Calculated properties

formula, symmetry, theory, remark, result
BaNi2Si, "Pmmn, No. 59", r²SCAN, -, interband ε_2 at 3 eV 9.1; interband ε_2 at 5 eV 4.7
HfGe, "Fm-3m, No. 225", PBEsol + spin-orbit coupling, -, ω_p 2.1 eV; root-mean-square Fermi velocity 0.42 ×10⁶ m/s; spin-summed density of states at the Fermi energy 0.18 per eV per atom; electron–phonon coupling constant λ 0.19; transport electron-phonon coupling constant 0.18; energy below which phonons contribute 50% of the transport coupling constant λ_tr 10 meV
YBiO4, "C2/c, No. 15", HSE, -, calculated energy band gap 2.23 eV
LiTl3Pu2S6, "C2/m, No. 12", r2SCAN+rVV10, -, magnitude of the spin contribution to the plutonium magnetic moment in the presence of SOC 3.80 μB
Ba6PSe4, Cmcm, r2SCAN+rVV10, -, DOS at E_F 0.21 per eV per atom
MgP, P42/mnm, r²SCAN, -, formation energy per atom -0.64 eV per atom
Ba2TiO3H, "Immm, No. 71", r²SCAN, -, formation energy per atom -2.54 eV per atom
LiIn(CN2)2, "Pbcn, No. 60", r²SCAN, without LO-TO splitting, maximum zone-center phonon frequency (no LO-TO splitting) 2259 1/cm